First-principles data

Task: estimate the hybrid DFT (HSE06) result for tetragonal CoIr2Rh9 [P4/mmm].
Answer: theoretical VBM–CBM gap 0.00 eV

Q: What does DFT (r2SCAN) give for trigonal Ba3FeO9Sn2 [P-3m1] (under 2.5 GPa)?
A: The volume change is -1.548 %.

Q: What does DFT (r2SCAN) give for BaSr2GaO4F [I4/mcm]?
A: The Ba 5p electron count per atom (filled states) is 5.9, the normalized first moment of the occupied Ba 5p projected density of states about the VBM is -10.70 eV, the Ga 4s electron count per atom (filled states) is 0.5, the normalized first moment of the occupied Ga 4s projected density of states about the VBM is -4.63 eV, the Ga 4p electron count per atom (filled states) is 0.8 and the normalized first moment of the occupied Ga 4p projected density of states about the VBM is -2.41 eV.

Task: estimate the DFT (r2SCAN) result for cubic Ba2GaO6Ta [Fm-3m] (calculated at 300 K).
Answer: size of cubic forces relative to harmonic forces in per cent for classical thermal motion 14, % of heat-carrying phonon scattering from 4ph processes 5 and wave-like tunneling share of κL in percent 5

Q: What does r2SCAN with HSE06 band edges give for a native O interstitial (O_i) in orthorhombic O3W [Pbcn] (remark: further charges may be stable)?
A: The charge-state transition level (2+/0) referenced to the VBM is 1.68 eV, the charge-state transition level (2+/0) under the CBM is 1.20 eV, the charge-state transition level (0/2-) referenced to the VBM is 2.34 eV and the charge-state transition level (0/2-) under the CBM is 0.54 eV.

Task: estimate the vdW-DF2 result for tetragonal CHfN3Ti3 [P4/mmm].
Answer: ΔEf -1.67 eV atom⁻¹

Q: What does DFT (r2SCAN) give for orthorhombic Cu2S3Si [Cmc21]?
A: The largest principal value of the r2SCAN BTE lattice thermal conductivity tensor at 300 K is 6.46 W/m·K and the r2SCAN isotope effect P = (κ_pure − κ_nat)/κ_nat on the lattice thermal conductivity at 300 K is 0.46 %.

Task: estimate the DFT (r2SCAN) result for orthorhombic Mn3Rh4V [Pmmm].
Answer: V-3d N(EF) per eV per V atom 1.02, Mn-3d N(EF) per eV per Mn atom 0.21 and Rh-4d N(EF) per eV per Rh atom 0.31

Task: estimate the hybrid DFT (HSE06) result for monoclinic CuF6Ge [P21/c].
Answer: size of the largest magnetic moment inside any copper atomic sphere 0.85 μ_B

Q: What does r2SCAN+U give for triclinic Cu3NiO6 [P1]?
A: The density ρ is 6.07 g/cm3 and the decomposition energy (negative if stable) is 97 meV/atom.

Task: estimate the r2SCAN+rVV10 with HSE06 band edges result for interstitial O in TeO2 [C2/c] (in the growth that favours it most) (remark: further charges may be stable).
Answer: ΔEf(q = 0) with the Fermi energy at the VBM 1.68 eV and ΔEf(q = -2) with the Fermi energy at the VBM 5.68 eV

Task: estimate the r2SCAN+rVV10 result for orthorhombic GaGeTe3Tl [Cmcm].
Answer: CIE L* 77, a* value 1, CIELAB yellow-blue coordinate b* -6 and colour coordinate C* (CIELAB) 6

Task: estimate the DFT (r2SCAN) result for tetragonal Ga3Ir4NbY2 [P-4m2].
Answer: average Bader volume of Y 15.3 Å^3, average Bader volume of Nb 15.0 Å^3, average Bader volume of Ir 24.4 Å^3 and average Bader volume of Ga 13.7 Å^3

Task: estimate the r2SCAN with HSE06 band edges result for a S monovacancy (VS) in orthorhombic Al2Ga3P3S3 [Pmm2] (Wyckoff position 1b at (0, 0.5, 0.22), most favourable chemical potential limit for the defect) (remark: further charges may be stable).
Answer: ΔEf(q = +2) with the Fermi energy at the VBM 0.18 eV, ΔEf(q = +1) with the Fermi energy at the VBM 0.83 eV, ΔEf(q = 0) with the Fermi energy at the VBM 1.19 eV and ΔEf(q = -2) with the Fermi energy at the VBM 6.70 eV

Task: estimate the r2SCAN+rVV10 result for rhombohedral BaHfSb2 [R-3m].
Answer: ε1 at 633 nm 2.5 and imaginary part of the dielectric constant at a wavelength of 633 nm 11

Task: estimate the DFT (r2SCAN) result for rhombohedral N6NpZr3 [R-3].
Answer: G 84.3 GPa, Young's modulus 223 GPa, Poisson's ratio ν 0.32, density ρ 7.36 g/cm3, modulus of hydrostatic compression 211 GPa and universal anisotropy 0.37

Q: What does r2SCAN+rVV10 give for a CoAl (110) coating on Ni2Si (101) (Co2Si structure)?
A: The work of separation is 3.61 J m⁻², the min(W_sep, 2γ_metal) is 3.61 J m⁻², the contact angle (CA) is 70 degrees and the equilibrium interfacial distance d0 is 1.86 Å.

Task: estimate the r2SCAN+SOC result for CaPdAlSi2 [I-4m2] (+1.2% biaxial strain in the (100) plane).
Answer: cell volume per atom 17.8 Å3/atom

Task: estimate the r2SCAN+D3(BJ) result for orthorhombic F6NO2V [Cmmm] (under 1 GPa).
Answer: unit-cell parameter a 6.667 Å, c-axis lattice parameter 5.373 Å, density ρ 2.984 g/cm3 and average distance from each atom to its closest neighbor 1.578 Å

Q: What does r2SCAN+rVV10 give for Pb(111) on B-ended Mo2B(001) (CuAl2 structure)?
A: The work of separation is 1.47 J m⁻², the min(W_sep, 2γ_metal) is 0.93 J m⁻², the contact angle (CA) is 0 degrees and the equilibrium interfacial distance d0 is 2.08 Å.

Q: What does r2SCAN+rVV10 give for CoSe [Pmmn]?
A: The average Bader volume of Co is 12.2 Å^3 and the average Bader volume of Se is 26.0 Å^3.

Q: What does r2SCAN+rVV10 give for triclinic O5Si2Sr [P-1] (face: (2 1 1)) (remark: with most of the surface rearranged)?
A: The relative area of the {211} form in the equilibrium morphology is 17 %.

Q: What does DFT (r2SCAN) give for hexagonal Al3CoLa3Sn2 [P-62m]?
A: The density of states at the Fermi level with spin-orbit coupling is 0.41 per eV per atom.

Task: estimate the r2SCAN+SOC result for electrons in the conduction band of tetragonal HfSeSi [P4/nmm] (remark: The undoped crystal's own electrons and holes change the coefficient by 10 μV/K or more up to 10²¹ per cm³ at 300 K, up to 10²¹ at 600 K and up to 10²¹ at 900 K, and the second set's often at heavier doping and lower temperature too. Those values hang on the overlap, and on giving electrons and holes the same relaxation time. r2SCAN can close a real gap. HSE06 gives these bands no gap).
Answer: absolute Seebeck coefficient S(T = 600 K) at doping level N = 1e+18 cm⁻³ -5 μV/K, absolute Seebeck coefficient S(T = 600 K) at doping level N = 1e+19 cm⁻³ -5 μV/K and absolute Seebeck coefficient S(T = 600 K) at doping level N = 1e+20 cm⁻³ -5 μV/K

Q: What does DFT (r2SCAN) give for monoclinic Co13Ga9 [C2/m]?
A: The ħω_p is 3.29 eV, the Fermi velocity vF (rms) is 2.94 ×10⁵ m/s, the resistivity–mean free path product (ρλ) is 19.3 ×10⁻¹⁶ Ω m², the plasma frequency along the direction where it is lowest is 3.02 eV, the maximum plasma frequency is 3.62 eV and the ρλ along the most favorable axis is 17.1 ×10⁻¹⁶ Ω m².

Task: estimate the r2SCAN+U shifted to the HSE06 gap result for trigonal BiF6LiMn [P-31c].
Answer: ordinary index no at 589 nm (E ⊥ c) 1.65 and refractive index nc at 589 nm 1.66

Task: estimate the DFT-PBEsol result for tetragonal Cd2GeTe4 [I-4] (at the lattice parameters of Hg2GeTe4).
Answer: frequency of the lowest Γ-point optical mode (negative values denote imaginary frequencies) 42.16 cm^-1

Q: What does DFT (r2SCAN) give for cubic Bi4Cu3Sc3 [I-43d]?
A: The cell volume per atom is 21.6 Å3/atom.

Task: estimate the DFT (r2SCAN) result for CaYCo4P4 [P4/mmm].
Answer: Y 4d electron count per atom (filled states) 2.3, Co 3d electron count per atom (filled states) 8.0, band center ε_3d − EF of occupied Co states -2.26 eV, P 3p electron count per atom (filled states) 3.8 and band center ε_3p − EF of occupied P states -5.02 eV

Q: What does DFT (LDA) give for Cu3Au-type CrPt3?
A: The site-resolved spin magnetic moment of Cr is 2.48 μ_B and the site-resolved spin magnetic moment of Pt is 0.00 μ_B.
In experiments on CrPt3 (Pm-3m), the ordered moment is 2.22 μB (for Cr, 300 K, ordered alloy) and the ordered moment is 0.27 μB (Cu3Au type, for Pt, ordered state).

Q: What does r2SCAN+rVV10 give for W(110) on Nb-ended Nb2AlC(0001) (211 MAX structure)?
A: The work of separation is 5.79 J m⁻², the min(W_sep, 2γ_metal) is 5.79 J m⁻², the contact angle (CA) is 61.3 degrees and the equilibrium interfacial distance d0 is 2.43 Å.

Q: What does HSE06+SOC give for hole-type charge carriers in orthorhombic SSe2Y2 [Cmcm]?
A: The maximum S²σ/τ at 300 K is 3.5 ×10¹⁰ W/(m K² s), the maximum S²σ/τ at 600 K is 9.7 ×10¹⁰ W/(m K² s) and the maximum S²σ/τ at 900 K is 18 ×10¹⁰ W/(m K² s).